Simulation summary

* Sr2CeMnO6 (P21/c): r²SCAN+U conventional cell volume (Z = 2) 268.6 Å³, volume per atom 13.43 Å³
* Zr4NiPd (I422): mBEEF conventional cell volume (Z = 2) 227.6 Å³
* CaZnNF (P4/nmm): DFT-HSE06 conventional cell volume (Z = 2) 103.0 Å³, volume per atom 12.87 Å³
* vacancy-ordered double perovskite Cs2SnCl6: DFT (LDA) conventional cell volume (Z = 4) 993.9 Å³, volume per atom 27.61 Å³
* GaAl3Sb4 (Pm): DFT (LDA) conventional cell volume 225.8 Å³, number of formula units Z 1, volume per atom 28.22 Å³
* Y3IrNi2Al3 (P-62m): DFT-r2SCAN conventional cell volume 167.3 Å³, number of atoms in the cell 9
* C11H17NO3 (P1): rVV10 conventional cell volume 265.4 Å³, number of formula units Z 1, volume per atom 8.294 Å³
* MgZnPbSnS4 (P2/m): DFT-r2SCAN conventional cell volume 169.4 Å³, number of atoms in the cell 8
* rock salt GaN: DFT-PBEsol conventional cell volume 75.29 Å³, number of formula units Z 4
* BiCuS2 (P3m1): DFT-r2SCAN conventional cell volume (Z = 1) 86.28 Å³
* La2InGe (Fm-3m): DFT-PBEsol conventional cell volume (Z = 4) 438.3 Å³, volume per atom 27.39 Å³
* SnGeO2 (Pmc21): rev-vdW-DF2 conventional cell volume 139.6 Å³, number of atoms in the cell 8
* VAl2Ge (P4/mmm): DFT-PBE conventional cell volume (Z = 1) 60.44 Å³
* CsKGe2Bi2 (P3m1): DFT (LDA) conventional cell volume (6 atoms) 203.1 Å³
* Sr2PdWO6 (Fm-3m): DFT-r2SCAN conventional cell volume 533.6 Å³, number of atoms in the cell 40, volume per atom 13.34 Å³
* Cs6Au4BrCl (I4/mmm): PET-MAD-S 1.6 (machine-learned potential) conventional cell volume 922.0 Å³, number of atoms in the cell 24, volume per atom 38.42 Å³
* Mg4NiCu (P4/mcc): r²SCAN+rVV10 conventional cell volume (Z = 2) 206.4 Å³
* Cs2PbCdBr6 (P4/mmm): PET-OMat-S (machine-learned potential) conventional cell volume (Z = 1) 395.7 Å³
* Cs2CaZnF6 (Fm-3m): DFT-r2SCAN conventional cell volume (Z = 4) 662.0 Å³, volume per atom 16.55 Å³
* Ga3NAs2 (Pmm2): DFT-PBEsol conventional cell volume (12 atoms) 219.1 Å³
* Ba6MgPbO2 (Fm-3m): DFT-r2SCAN conventional cell volume 1357 Å³, number of formula units Z 4
* TiW3 (Fm-3m): DFT-r2SCAN conventional cell volume (Z = 4) 252.3 Å³
* TlCuF3 (I4/mcm): SevenNet-l3i5 (machine-learned potential) conventional cell volume (Z = 4) 300.5 Å³
* Hg5Sn3 (Cmcm): DFT-r2SCAN conventional cell volume (Z = 4) 974.4 Å³, volume per atom 30.45 Å³